glassy Si68C22O10 (ρ = 2.239 g/cm³)
functional: r²SCAN+rVV10
remark: a learned potential made the glass; this method failed its lab check; its conductivities tend to be low
κAF at 300 K: 0.680 W/mK
α(300 K): 0.401 mm²/s

BaCrGd2O5 [Immm, orthorhombic]
functional: HSE06 hybrid DFT
theoretical energy gap for one spin direction: 3.60 eV